We ran r²SCAN+rVV10 on Rb2AuI8 in C2/m, no. 12 and found that its intraband plasma frequency is 1.47 eV, its rms electron group velocity at EF is 5.18 ×10⁵ m/s, its resistivity–mean free path product (ρλ) is 126 ×10⁻¹⁶ Ω m², its lowest Drude plasma frequency is 0.21 eV, its maximum plasma frequency is 2.51 eV and its ρλ along the most favorable axis is 43.9 ×10⁻¹⁶ Ω m².